Crystal; Space group; System; Theory; Result
CaBi(BO₃)₂; R-3, rhombohedral; temperature: 300 K; r2SCAN meta-GGA; "median phonon MFP for thermal transport 20 nm; κ-weighted median phonon speed 2.5 km/s; median relaxation time of heat-carrying phonons 6.8 ps"
Hf2SnV2Te10; P-3m1; -; rVV10; computed bandgap 0.00 eV